With PBEsol, we obtain for LaY5N6 [C2/m, no. 12] a shear modulus (Hill average) of 113.1 GPa, a Young's modulus (Hill average) of 275.5 GPa, a Poisson's ratio (Hill average) of 0.218, a longitudinal speed of sound in a polycrystal of 7.123 km/s, a transverse speed of sound in a polycrystal of 4.280 km/s and an elastic Debye temperature of 572.0 K. Calculations on In4Sr3BaP4 [I4mm, no. 107] with PET-MAD-S 1.6 (machine-learned potential) yield a shear modulus (Hill average) of 21.58 GPa, a Young's modulus (Hill average) of 54.03 GPa, a highest zone-centre vibration of the computed cell of 329.4 cm⁻¹, an energy of mixing from SrInP and BaInP in the P4/nmm structure of 12.55 meV/atom, a Poisson's ratio (Hill average) of 0.252 and a longitudinal speed of sound in a polycrystal of 3.804 km/s. With MACE-MPA-0 (machine-learned potential), we obtain for SiZr2N [Immm, no. 71] a shear modulus (Hill average) of 60.26 GPa, a Young's modulus (Hill average) of 162.3 GPa, a Poisson's ratio (Hill average) of 0.347, a longitudinal speed of sound in a polycrystal of 6.574 km/s, a transverse speed of sound in a polycrystal of 3.181 km/s and an elastic Debye temperature of 425.5 K. Calculations on CsHBrI [Pm, no. 6] with LDA yield a shear modulus (Hill average) of 5.82 GPa, a Young's modulus (Hill average) of 14.91 GPa, a Poisson's ratio (Hill average) of 0.282, a longitudinal speed of sound in a polycrystal of 2.243 km/s and a transverse speed of sound in a polycrystal of 1.236 km/s. With MACE-MPA-0 (machine-learned potential), we obtain for BaZrSi2O7 [C2] a shear modulus (Hill average) of 58.33 GPa, a Young's modulus (Hill average) of 152.4 GPa, a Poisson's ratio (Hill average) of 0.307, a longitudinal speed of sound in a polycrystal of 6.997 km/s, a transverse speed of sound in a polycrystal of 3.695 km/s and an elastic Debye temperature of 510.0 K. With MACE-MPA-0 (machine-learned potential), we obtain for Pb4STe3 [R3m] a shear modulus (Hill average) of 14.55 GPa, a Young's modulus (Hill average) of 36.73 GPa, an elastic constant C11 of 45.94 GPa, an elastic constant C12 of 14.71 GPa, an elastic constant C13 of 19.09 GPa and an elastic constant C33 of 34.44 GPa. Calculations on Ni3Co [I4/mmm, no. 139] with EAM (force field) yield a shear modulus (Hill average) of 79.60 GPa, a Young's modulus (Hill average) of 208.1 GPa, an elastic constant C11 of 238.0 GPa, an elastic constant C12 of 150.8 GPa, an elastic constant C13 of 150.2 GPa and an elastic constant C33 of 237.3 GPa. Calculations on InSc2S [R3m, no. 160] with MACE-MPA-0 (machine-learned potential) yield a shear modulus (Hill average) of 37.16 GPa, a Young's modulus (Hill average) of 94.03 GPa, an elastic constant C11 of 108.1 GPa, an elastic constant C12 of 44.88 GPa, an elastic constant C13 of 43.80 GPa and an elastic constant C33 of 119.9 GPa. Calculations on Pt2SSe2Te [P3m1, no. 156] with BEEF-vdW yield a shear modulus (Hill average) of 15.87 GPa, a Young's modulus (Hill average) of 39.16 GPa, an elastic constant C11 of 114.3 GPa, an elastic constant C12 of 36.21 GPa and an elastic constant C13 of 8.73 GPa. Calculations on ZnNi5 [R32] with PET-OMat-S (machine-learned potential) yield a shear modulus (Hill average) of 69.03 GPa, a Young's modulus (Hill average) of 183.9 GPa, an energy relative to the Cmmm structure of 25.23 meV/atom, a Poisson's ratio (Hill average) of 0.332, a longitudinal speed of sound in a polycrystal of 5.551 km/s and a transverse speed of sound in a polycrystal of 2.785 km/s. Calculations on Mn2CSb [P63/mmc, no. 194] with PET-OMat-S (machine-learned potential) yield a shear modulus (Hill average) of 34.24 GPa, a Young's modulus (Hill average) of 93.21 GPa, an elastic constant C11 of 192.7 GPa, an elastic constant C12 of 93.98 GPa, an elastic constant C13 of 66.87 GPa and an elastic constant C33 of 171.7 GPa. Calculations on Bi2AgBa2Li [P-6m2, no. 187] with PBEsol yield a shear modulus (Hill average) of 23.82 GPa, a Young's modulus (Hill average) of 58.16 GPa, an elastic constant C11 of 79.76 GPa, an elastic constant C12 of 23.45 GPa, an elastic constant C13 of 20.34 GPa and an elastic constant C33 of 41.20 GPa. With r²SCAN, we obtain for NbAsO5 [P4/nmm] a shear modulus (Hill average) of 54.57 GPa, a Young's modulus (Hill average) of 139.7 GPa, an elastic constant C11 of 259.4 GPa, an elastic constant C12 of 66.63 GPa and an elastic constant C13 of 62.65 GPa. Calculations on Al3S2 [R-3m, no. 166] with r²SCAN yield a shear modulus (Hill average) of 11.60 GPa, a Young's modulus (Hill average) of 33.07 GPa and a Poisson's ratio (Hill average) of 0.425. With PET-MAD-S 1.6 (machine-learned potential), we obtain for BZrN2Cl [I-4m2] a shear modulus (Hill average) of 34.35 GPa, a Young's modulus (Hill average) of 95.55 GPa, an elastic constant C11 of 172.4 GPa, an elastic constant C12 of 142.0 GPa, an elastic constant C13 of 95.52 GPa and an elastic constant C33 of 319.1 GPa. With MACE-MPA-0 (machine-learned potential), we obtain for CdCu2GeS2Te2 [C2, no. 5] a shear modulus (Hill average) of 18.03 GPa, a Young's modulus (Hill average) of 48.15 GPa, a Poisson's ratio (Hill average) of 0.335, a longitudinal speed of sound in a polycrystal of 3.709 km/s, a transverse speed of sound in a polycrystal of 1.847 km/s and an elastic Debye temperature of 211.6 K.